First-principles data

At the r2SCAN level, Cr2Sr3O8 (#166) shows a ρ of 4.57 g/cc, a decomposition energy (negative if stable) of -16 meV/atom and an electronic density of states at the Fermi level N(EF) of 0.20 per eV per atom. At the r2SCAN+U level, Ni3Zn2O8 (#12) (temperature: 300 K) shows a cutoff frequency for 50% of the phonon heat transport of 69 cm-1 and a cutoff frequency for 90% of the phonon heat transport of 221 cm-1. According to r2SCAN+rVV10, C12H10N4 (#14) has a mean Bader effective charge QB of C of 0.28 e, a mean Bader effective charge QB of H of 0.09 e and a mean Bader effective charge QB of N of -1.05 e. At the r2SCAN shifted to the HSE06 gap level, ErK2IO6 (#166) shows a n(E ⊥ c) at 589 nm of 1.75 and a refractive index for 589 nm light polarised parallel to the c-axis of 1.79. At the r2SCAN level, MgCaSrSi2O7 (#4) (temperature: 300 K) shows a median mean free path (MFP) of heat-conducting phonons of 2.0 nm, a median group velocity vg of the heat carriers of 2.7 km s⁻¹ and a median lifetime of the phonons responsible for heat conduction of 0.86 ps. According to r2SCAN, Zn3Ru (#139) has a real part of the relative permittivity at 633 nm of 6.0 and an ε″(633 nm) of 17. According to r2SCAN+rVV10, hafnium aluminum silicon zirconium oxide glass (Al/(Hf+Al+Si+Zr) = 0.31, Si/(Hf+Al+Si+Zr) = 0.26, Zr/(Hf+Al+Si+Zr) = 0.08) (remark: a learned potential made the glass; this method failed its lab check; its conductivities tend to be low) has a κAF(300 K) of 0.765 W/(m·K) and a thermal diffusivity D at T = 300 K of 0.338 mm²/s. At the r2SCAN+rVV10 level, monolayer Bi2Te3 on TiS2 shows a work of separation without relaxation of 0.264 J/m2, an interfacial spacing of 3.32 Å, a contact work function of 5.93 eV and a change in vacuum level upon adsorption of the 2D material of -0.482 eV. At the PBEsol level, Mg4S2SeTe (#160) shows an electron band mass of 0.22 m_0. At the SevenNet-l3i5+D3(BJ) (machine-learned potential) level, NbOFBr2 (C2) shows a formation energy per atom of -1.94 eV per atom. At the r2SCAN+rVV10 level, nickel gallium sulfide (NiGa2S4) (#12) (uniaxially strained by -3% along [010]) shows a magnetic moment per atom of 0.00 μB per atom. According to r2SCAN+rVV10, Fe2RbSe3 (#63) has an electron band mass of 4.40 m_0. At the r2SCAN level, GaAu5Ag2 (#55) shows a real part of the relative permittivity at 633 nm of -16 and an ε″(633 nm) of 9.5. According to r2SCAN, the (11-20) surface of wurtzite ZnO (P63mc) has a surface energy of 1.17 J/m2. According to HLE17, IrNbSi (#216) has a hole eff. mass (directional harmonic avg.) of 0.372 m_0. At the HSE06 level, NaLaVO4 (P4/nmm) (-1.5% uniaxial strain along [001]) (remark: not the ground state) shows a largest on-site spin moment of 0.768 μ_B, a strain energy of 0.784 meV/atom and a tension-positive uniaxial stress of -1.329 GPa. According to r2SCAN+rVV10, PaNaCsCl6 (#163) has a mean Bader effective charge QB of Cs of 0.90 e, a mean Bader effective charge QB of Na of 0.88 e, a mean Bader effective charge QB of Pa of 2.50 e and a mean Bader effective charge QB of Cl of -0.72 e. At the r2SCAN level, Ba2O2F6 (#2) shows a B/G ratio of 3.22, a speed of longitudinal sound waves of 3.71 km s⁻¹, a shear sound velocity of 1.74 km s⁻¹, a Debye velocity of 1.95 km s⁻¹, a TD of 225 K and a κ_min of 0.60 W/(m·K). According to r2SCAN, Pt2Pd2NiFe4 (#12) has a magnetic moment per atom of 1.64 μB per atom. According to PBEsol, NiCaF6 (#148) has a lowest zone-center optical phonon frequency (negative if imaginary) of 108.0 cm-1, a one-third of the trace of the high-frequency dielectric tensor of 2.943, a direction-averaged n(0) of 1.716 and a birefringence (ne − no) of 0.052. At the r2SCAN level, AlAgLi2F6 (#146) shows a valence-band hole effective mass within the ab plane of 45 m_0 and a hole effective mass along [001] of 32 m_0. At the r2SCAN+rVV10 level, InAgGeSe4 (#82) shows a distance to the convex hull of 0.0 meV/atom, a cohesive energy of 3.39 eV per atom and a ρ of 5.59 g/cc. According to r2SCAN, Cs2Au2Tl (C2/c) has an absorption cross section per unit volume of a small sphere in water from 400 to 700 nm of 27 μm²/μm³ and an absorption cross section per unit volume of a small sphere in water from 700 to 1350 nm of 7.9 μm²/μm³. At the r2SCAN+rVV10 level, C20H30Cl2O2P2Pt (P-1) shows an energy separation ΔE to the next valence band of 0.13 eV. According to r2SCAN+U, Co2SrBaO6 (#187) has an average Bader volume per Ba atom of 21.6 Å³, an average Bader volume per Sr atom of 17.2 Å³, an average Bader volume per Co atom of 6.5 Å³ and an average Bader volume per O atom of 12.4 Å³. At the r2SCAN level, Zr4NbN4 (I4/m) shows a formation energy per atom of -1.68 eV per atom. At the r2SCAN+rVV10 with HSE06 band edges level, tetragonal CuAlSe2(101) on tetragonal ZnGeP2(101), fit 2 (remark: this method missed its lab check) shows a valence band offset (film relative to the substrate) of -0.47 eV. According to r2SCAN+U, LiScVF6 (P42nm) has an effective mass of electrons in the (001) plane of 11 m_0 and an electron effective mass along c of 28 m_0. According to r2SCAN with spin–orbit coupling, FeRu2Al3 (P4/mmm) has a magneto-crystalline anisotropy energy density K_MCA of -1.09 MJ/m³ and a MCA energy of -0.54 meV per magnetic atom. According to r2SCAN+rVV10, vanadium diselenide (VSe2) (#42) has a distance to the convex hull of 10 meV/atom, a cohesive energy of 4.29 eV per atom and a ρ of 5.56 g/cc. At the r2SCAN shifted to the HSE06 gap level, RhGaSr2O5 (#36) shows a long-wavelength refractive index of 2.13, an optical dielectric constant of 4.53, a n at 589 nm of 2.21, an optical birefringence (λ → ∞) of 0.197, a Δn(589 nm) of 0.246 and an Abbe no. of 17. At the r2SCAN level, PdY3 (#63) shows a (ρλ)_max (worst transport axis) of 88.1 ×10⁻¹⁶ Ω m².